Crystal	Symmetry	Theory	Result
K2B2OS4	Pbcn, no. 60	HSE06	conventional cell volume (Z = 4) 963.0 Å³
Pb3Po2At2	C2/m, no. 12	r²SCAN+rVV10	conventional cell volume 564.9 Å³; number of atoms in the cell 14
CdSiH6	R-3, no. 148	MS2	cell volume V (hexagonal axes) 225.2 Å³; number of atoms in the cell 24
Ga2Al2PAs3	Fmm2, no. 42	HSE06	cell volume (32 atoms) 711.2 Å³
TaNbO4	Cmmm	AM05	volume of the unit cell 140.2 Å³; number of atoms in the cell 12; volume per atom 11.68 Å³
In3P2Sb	P3m1, no. 156	PET-OMAD-S+D3(BJ) (machine-learned potential)	cell volume V (Z = 1) 163.9 Å³; volume per atom 27.32 Å³
Tc6RuRh	P3m1, no. 156	r2SCAN	unit-cell volume 112.2 Å³; number of formula units Z 1; volume per atom 14.03 Å³
SrRuZnH6	R3m, no. 160	PBEsol	unit cell volume (hexagonal axes) 282.9 Å³; number of formula units Z 3